DFT results

Calculations on Sc5Co2 (#15) with r²SCAN yield an interband ε2 (0.5 eV) of 74, an interband ε2 (0.75 eV) of 40, an interband ε2 (1 eV) of 23, an interband ε2 (1.25 eV) of 23, an interband ε2 (1.5 eV) of 25 and an interband ε2 (2 eV) of 22.

With r2SCAN with HSE06 band edges, we obtain for C_N in MgAl2SiN4 (#121) a zero phonon line (hole capture at charge -1) of 2.52 eV, a relaxation energy (hole capture at charge -1) of 0.69 eV, a mean phonon energy (hole capture at charge -1) of 81 meV, a lower bound on the Huang Rhys factor (hole capture at charge -1) of 8.5, a classical barrier to nonradiative capture (hole capture at charge -1) of 1.22 eV and an emission peak if radiative (hole capture at charge -1) of 1.83 eV.